Computed values

## Mn$_2$NaFr$_3$Cl$_8$ [P$\bar{3}$m1, #164]
r2SCAN+U+rVV10 results
mean Bader basin volume (Fr): 43.3 Å³
mean Bader basin volume (Na): 8.9 Å³
mean Bader basin volume (Mn): 14.0 Å³
mean Bader basin volume (Cl): 35.9 Å³

## In$_2$Pd$_3$Ce [Pnma, #62]
r2SCAN results
interband ε2 (0.5 eV): 78
interband ε2 (0.75 eV): 44
interband ε2 (1 eV): 32
interband ε2 (1.25 eV): 24
interband ε2 (1.5 eV): 21
interband ε2 (2 eV): 15

## Pt impurity at the Ni site of the NiSi$_2$(110)/Si(110) heterointerface, impurity sheet density 1.59×10¹⁴ cm⁻²
HSE06 results
remark: another sort of site lies lower; an idealized interface; the same calculation in r2SCAN failed its lab check
segregation energy (from the interior of NiSi2): -0.30 eV
shift of the electron barrier (doped less clean): 0.01 eV

## BaC$_2$O$_4$·H$_2$O [C2/m, #12]
r2SCAN results
elastic constant (C46): -2.7 GPa